First-principles data

Eliashberg theory (on r2SCAN's linear response, with PBEsol's spin-orbit correction) gives Ta2WOs (space group No. 225) a r2SCAN electronic specific heat coefficient γ, including any spin-orbit correction of 2.75 mJ/(mol K²), an anisotropic Eliashberg Tc with the r2SCAN functional (incl. SOC correction, if any) of 0.0 K, an electron-phonon mass enhancement parameter λ at the r2SCAN level, after any spin-orbit coupling correction of 0.14, an isotropic Eliashberg Tc (r2SCAN, SOC-corrected where applicable) of 0.0 K, a λ × mean-squared phonon energy of 59.3 meV² and an ω_log (r2SCAN, with any SOC correction) of 18.3 meV. HSE06 gives La_Hf-Sr_Hf in baddeleyite-type HfO2 (remark: the host may rearrange around La_Hf–Sr_Hf(-1); the host may rearrange around Sr_Hf(0)) an Eb for La_Hf (q = -1) + Sr_Hf (q = 0) -> (La_Hf–Sr_Hf) (q = -1) (positive if bound) of 0.55 eV. PET-MAD-S 1.6 (machine-learned potential) gives HgZn3Se3Te (space group No. 156) an average volume per atom of 25.9 A^3/atom. r2SCAN gives SrMg3In (space group P21/m) an imaginary dielectric function ε2 (interband only) at 0.5 eV of 68, an imaginary dielectric function ε2 (interband only) at 0.75 eV of 48, an imaginary dielectric function ε2 (interband only) at 1 eV of 35, an imaginary dielectric function ε2 (interband only) at 1.25 eV of 25, an imaginary dielectric function ε2 (interband only) at 1.5 eV of 20 and an imaginary dielectric function ε2 (interband only) at 2 eV of 25. r2SCAN gives RbNaBiF6 (space group No. 163) a size of the Na NMR quadrupolar coupling CQ of 0.907 MHz, a maximum sodium nuclear quadrupole resonance (NQR) frequency of 0.453 MHz, an EFG Vzz (Bi) of 6.26 ×10²¹ V/m², an asymmetry parameter of the electric field gradient at Bi of 0.00, a size of the Bi NMR quadrupolar coupling CQ of 63.9 MHz and a maximum bismuth nuclear quadrupole resonance (NQR) frequency of 10.7 MHz. r2SCAN with HSE06 band edges gives Cl_S in sulvanite-type Cu3TaS4 an E(+1/0) - E_VBM of 1.93 eV, an E_CBM - E(+1/0) of 0.99 eV, an E(0/-1) - E_VBM of 2.65 eV and an E_CBM - E(0/-1) of 0.27 eV. vdW-DF3-opt2 predicts that Mg2Hg2Se3Te (space group No. 160) (+2% isotropic strain within the (11-20) plane) has an average volume per atom of 30.4 A^3/atom. r2SCAN gives Cu2Pd3Se4 (space group No. 4) an E_f of -0.29 eV atom⁻¹. r2SCAN predicts that V2AuAl (space group No. 139) has a bulk modulus K of 142 GPa. r2SCAN predicts that Zn8O2(BO3)3(OH)3 (space group No. 155) has an E_above_hull of 30 meV atom⁻¹, an atomization energy per atom of 4.54 eV atom⁻¹ and a crystallographic density Dx of 3.87 g/cm^3. Measurements on it find a density of 3.956 g/cm³ (X-ray density, X-ray diffraction). r2SCAN with HSE06 band edges gives Zr_La in La4SiO8 (space group No. 62) (growth environment most conducive to this defect, lattice site 4c (0.01, 0.25, 0.01)) a midgap formation energy of -0.08 eV. r2SCAN predicts that Sr2Mg4BiSb3 (space group Amm2) has a highest Gamma-point phonon wavenumber of the calculated cell of 310.0 cm⁻¹. r2SCAN+rVV10 predicts that CeSe4Br6 (space group No. 2) has an electron effective mass in a direction tilted 6 degrees from the c axis of 5.1 m_e and an electron effective mass at 3° from the b axis of 13 m_e. r2SCAN+rVV10 gives LiN3 (space group No. 12) a shear modulus of elasticity of 20 GPa and a Young's modulus E of 52 GPa. r2SCAN+rVV10 predicts that C26H22Cl2IrN6 (space group P-1) has a mean Ir Bader volume of 13.6 Å³, a mean C Bader volume of 11.0 Å³, a mean N Bader volume of 12.8 Å³, a mean H Bader volume of 6.4 Å³ and a mean Cl Bader volume of 30.6 Å³. r2SCAN gives Y3Ru2Ge7 (space group No. 65) a first-neighbor distance r(Ru–Ge) of 2.39 angstrom and a first-neighbor distance r(Y–Ge) of 3.02 angstrom. GFN1-xTB (tight binding) gives AlB5N6 (space group P3m1) (at 2.5 GPa) a calculated direct band gap of 0.902 eV. r2SCAN predicts that U2Nb (space group No. 139) has a crystallographic density Dx of 16.04 g/cm^3, a ⟨dNN⟩ of 2.865 angstrom, an a of 3.454 angstrom, a lattice constant c of 9.873 angstrom and an avg. NN distance at the Nb site (14 neighbors) of 3.170 angstrom. r2SCAN gives Sr2LuRuO6 (space group No. 14) a crystallographic density Dx of 6.81 g/cm^3, an energy relative to competing phases of -43 meV atom⁻¹ and an atomization energy per atom of 5.87 eV atom⁻¹. r2SCAN gives a dilute Y dopant in NiPt3 (space group No. 123) (remark: it replaces Pt) a ΔH_soln (at solute saturation) of 1.31 eV and a volume change ΔV of 8.1 Å³ per solute atom. r2SCAN predicts that CaLaMg2Ge2 (space group No. 164) has a shear modulus of elasticity of 39.2 GPa, a Young's modulus E of 94.3 GPa, a Poisson ratio of 0.20, a crystallographic density Dx of 4.34 g/cm^3, a bulk modulus of 49.0 GPa and a Ranganathan–Ostoja-Starzewski anisotropy index of 1.3. r2SCAN+rVV10 predicts that Sr2LaInTe4 (space group No. 10) has a 11 component of the elastic stiffness tensor in Voigt notation of 61.7 GPa, a 12 component of the elastic stiffness tensor in Voigt notation of 16.8 GPa, a 13 component of the elastic stiffness tensor in Voigt notation of 29.3 GPa, a 22 component of the elastic stiffness tensor in Voigt notation of 63.0 GPa, a 23 component of the elastic stiffness tensor in Voigt notation of 27.7 GPa and a 33 component of the elastic stiffness tensor in Voigt notation of 57.0 GPa. r2SCAN with HSE06 band edges gives As vacancy in Zn2Ge2AsP3 (space group C2) (remark: further charges may be stable) a 300 K emission peak width (FWHM) for capture of a CBM electron by the 0 charge state of 0.27 eV. r2SCAN + SOC predicts that CaSnF6 (space group No. 225) has a spin-orbit split-off energy of 0.032 eV, a magnitude of the valence-band spin splitting of 0.00 meV, a spin-splitting coefficient αVB of 0.00 eV Å, a conduction-band spin splitting of 0.00 meV and a spin-splitting coefficient αCB of 0.00 eV Å.